1. Sc4ZnC2Bi (P-6m2): r2SCAN meta-GGA energy above hull 80 meV/atom, cohesive energy 4.99 eV/atom, states at Fermi level 0.43 per eV per atom, unenhanced Sommerfeld coefficient 8.08 mJ/(mol K²), density 5.54 g/cm³, formation energy with spin-orbit coupling -0.600 eV/atom
2. AgIn with Au on 5 of 10 Ag sites: r2SCAN meta-GGA (remark: it fails the test of stability) volume change on forming from the elements -1.50 %, heat of formation -0.121 eV/atom, energy above competing phases 0.11 eV/atom
3. La3Mg4Al2 (C2/m): r2SCAN meta-GGA energy above hull 102 meV/atom, cohesive energy 3.05 eV/atom, states at Fermi level 0.71 per eV per atom, unenhanced Sommerfeld coefficient 15.12 mJ/(mol K²), density 3.81 g/cm³
4. Y3RhAl3Ge2 (P-62m): PBEsol+DMFT electronic heat capacity coefficient γ 6.039 mJ/(mol K²)